[rev-vdW-DF2] AgSbS2 (Pma2): unit-cell volume (Z = 2) = 174.5 Å³